Calculated properties

compound, space group, theory, unit cell volume [Å³], number of atoms in the cell
AlW2TiC2, P6_3/mmc, SevenNet-l3i5 (machine-learned potential), 149.6, 12
AlCuMo, P4/nmm, HSE06, 84.75, 6